DFT results

r²SCAN predicts that Y2Si (Cmcm) has a total magnetic moment of 0.00 μB per formula unit.

r²SCAN predicts that tetragonal AlTiTaN₄ (I4/mmm, #139) has a net magnetic moment of 0.00 μB/formula unit.

r²SCAN predicts that monoclinic Ba₃Ta₂CrO₉ (C2/m, #12) (remark: other calculations of this phase find no net moment) has a total spin moment of 4.00 μB/formula unit.

LDA gives orthorhombic Fe₃Pd (Immm, #71) (remark: another spin order may be lower) a net moment per formula unit of 8.38 μB.

r²SCAN gives trigonal Fe₃RuRh₂ (P-3m1, #164) a net moment per formula unit of 13.67 μB.

r²SCAN+rVV10 gives monoclinic VPo₂ (C2/m, #12) a total spin moment of 0.00 μB/formula unit.

GGA-PBE predicts that CeAuIn (P-62m) has a net magnetic moment of 0.9 μB/formula unit.

AM05 gives Fe2P-type dinickel phosphide a total magnetic moment of 0.00 μB per formula unit.

r²SCAN predicts that orthorhombic NbCuGaAl (Pmmm, #47) has a magnetic moment of 0.00 μB/formula unit.

PBEsol+SOC predicts that CoIrAgCu (Pmm2) (remark: another spin order may be lower) has a magnetic moment of 1.94 μB/formula unit.

r²SCAN predicts that orthorhombic Cs₂AgAlC₆ (Amm2, #38) has a total spin moment of 0.00 μB per formula unit.

r²SCANh predicts that rhombohedral Sm₂O₃ (samarium sesquioxide) (R-3c, #167) (remark: 4f moments left out) has a magnetic moment of 0.00 μB/formula unit.